Simulation summary

monoclinic NaLiCdGeS4 (Pc, monoclinic) by HSE06+D3 → cell volume V 353.9 Å³, number of formula units Z 2
trigonal In2AlN3 (P-3m1, trigonal) by PET-OMat-S (machine-learned potential) → cell volume V 137.9 Å³, number of atoms in the cell 12
monoclinic NiRu3Co4Si3Ge (Pm, monoclinic) by DFT (r2SCAN) → cell volume V (Z = 1) 138.6 Å³
rhombohedral Cu2Ti3Sb(PO4)6 (R3, rhombohedral) by r²SCAN+U → cell volume V (hexagonal axes, Z = 3) 1355 Å³